Computed values

Crystal  Space group  Functional  Remark  Total magnetic moment [μB/formula unit]
KZr2Au3Ga3  P-6m2, no. 187  r2SCAN  -  0.00
K4Sn5  I4mm, no. 107  r2SCAN  -  0.00
SrBi4Te7  P-3m1, no. 164  optB86b-vdW  -  0.00
Rh2CoNiAl4  P4mm, no. 99  r2SCAN  another spin order may be lower  0.86
Mg2BeP2  P63/mmc  HSE06  -  0.00
Mg2AlCr3S8  R-3m, no. 166  r2SCAN  -  0.00
MnCo3Ni  R3m, no. 160  PBEsol  another spin order may be lower  4.29
Cs6Cd2O5  C2/m, no. 12  r2SCAN+rVV10  -  0.00